DFT results

Crystal	Symmetry	Theory	Result
orthorhombic Zr₂TiNiIr₂Al₃	Amm2	r2SCAN	ρλ along the worst axis 115 ×10⁻¹⁶ Ω m²
Ti3V2Al3	Immm	r2SCAN	ρλ along the worst axis 75.5 ×10⁻¹⁶ Ω m²
rhombohedral intermetallic Sc₂Rh₃In₂	R-3m	r2SCAN	ρλ along the worst axis 16.9 ×10⁻¹⁶ Ω m²
orthorhombic nickel antimonide sulfide	Pmn2₁	r2SCAN	ρλ along the worst axis 24.7 ×10⁻¹⁶ Ω m²; current spin polarization 18 %
tetragonal intermetallic VNi₁₂Zn₃	P4/mmm	r2SCAN	ρλ along the worst axis 25.7 ×10⁻¹⁶ Ω m²; current spin polarization 18 %
tetragonal intermetallic MnPt₄Cu₄	I4/mmm	r2SCAN	ρλ along the worst axis 10.6 ×10⁻¹⁶ Ω m²; current spin polarization 4 %
orthorhombic intermetallic Sc₃Au₂In₂	Cmmm	r2SCAN	ρλ along the worst axis 31.5 ×10⁻¹⁶ Ω m²
tau7-Fe₂Al₃Si₃	-	r2SCAN	ρλ along the worst axis 80.8 ×10⁻¹⁶ Ω m²